crystal; symmetry; theory; result
La3BiO4Cl4; I4mm; PBE; "volume of the conventional unit cell 474.3 Å³; number of formula units Z 2"
IrPd3Si4; Pm; PBE; "volume of the conventional unit cell (8 atoms) 119.2 Å³; volume per atom 14.90 Å³"
Sc2CoPd; P4/mmm; r2SCAN; "volume of the conventional unit cell 66.97 Å³; number of formula units Z 1"
Sr2Ca3Pd2; C2/m; r2SCAN; volume of the conventional unit cell (14 atoms) 458.4 Å³
Pb6S5Te; P2/m; MACE-MPA-0 (machine-learned potential); "volume of the conventional unit cell 343.2 Å³; number of atoms in the cell 12; volume per atom 28.60 Å³"
Na2CuF4; P21/c; r2SCAN+U; "volume of the conventional unit cell 167.4 Å³; number of atoms in the cell 14; volume per atom 11.96 Å³"
GeTeS; P21/c; r2SCAN+rVV10; "volume of the conventional unit cell (Z = 16) 1527 Å³; volume per atom 31.81 Å³"
Ti3VC2N2; Cm; r2SCAN; "volume of the conventional unit cell 152.5 Å³; number of atoms in the cell 16; volume per atom 9.529 Å³"
AuGaCl4; Cmcm; r2SCAN+rVV10; "volume of the conventional unit cell (24 atoms) 644.6 Å³; volume per atom 26.86 Å³"
NbW3; Immm; r2SCAN; "volume of the conventional unit cell 130.7 Å³; number of atoms in the cell 8"
BaRh2SiS6; C2; r2SCAN; "volume of the conventional unit cell (40 atoms) 888.0 Å³; volume per atom 22.20 Å³"
Ti2Nb2NiAl7; Imm2; PET-OMat-S (machine-learned potential); volume of the conventional unit cell (24 atoms) 374.2 Å³
SnPb4HgSe6; C2; PET-MAD-S 1.6 (machine-learned potential); "volume of the conventional unit cell (24 atoms) 681.3 Å³; volume per atom 28.39 Å³"
LiFe3Co3P4; P-6m2; LDA; volume of the conventional unit cell (11 atoms) 116.4 Å³
CoOsF6; R-3; r2SCAN+rVV10; volume of the conventional unit cell (hexagonal axes, Z = 3) 290.9 Å³
CsAu3S2; P-3m1; WC; "volume of the conventional unit cell 172.2 Å³; number of atoms in the cell 6; volume per atom 28.70 Å³"
Rb2RhInH6; Fm-3m; r2SCAN; volume of the conventional unit cell (40 atoms) 584.4 Å³
Zr2N2O; C2/m; HSE06; "volume of the conventional unit cell 291.7 Å³; number of atoms in the cell 20"
wurtzite InSb; P63mc; r2SCAN+D3(BJ); "volume of the conventional unit cell 138.6 Å³; number of formula units Z 2"
CaPt4P6; R-3; r2SCAN; "volume of the conventional unit cell (hexagonal axes, Z = 3) 563.3 Å³; volume per atom 17.07 Å³"
MnSO4; Cmcm; optB88-vdW; volume of the conventional unit cell (24 atoms) 290.2 Å³
Mg2TaIn; P4/mmm; PBEsol; volume of the conventional unit cell (Z = 1) 76.51 Å³
ZrCuAgSi2; F222; PET-OMAD-S (machine-learned potential); "volume of the conventional unit cell 306.7 Å³; number of atoms in the cell 20"
SiB2O5; C2; HSE06; "volume of the conventional unit cell 310.4 Å³; number of formula units Z 4"
SrAl2SnO6; P4/mmm; PBE; volume of the conventional unit cell (10 atoms) 106.2 Å³
Lu4SiCCl4; P2/m; PBEsol+D3; "volume of the conventional unit cell 208.2 Å³; number of atoms in the cell 10"
BaCuP; P-6m2; vdW-DF2; "volume of the conventional unit cell 76.90 Å³; number of atoms in the cell 3; volume per atom 25.63 Å³"
ScKSnS4; Imma; PBEsol; "volume of the conventional unit cell 712.9 Å³; number of atoms in the cell 28"
orthorhombic PdS2; Pbca; rev-vdW-DF2; "volume of the conventional unit cell 229.1 Å³; number of formula units Z 4"
Sn3F8; C2/m; r2SCAN; "volume of the conventional unit cell (Z = 2) 356.0 Å³; volume per atom 16.18 Å³"
Ti2TaVN2; P4mm; r2SCAN; "volume of the conventional unit cell (Z = 1) 71.63 Å³; volume per atom 11.94 Å³"
Ta4Pt3; P6/mmm; MS-PBEl; volume of the conventional unit cell (Z = 1) 115.4 Å³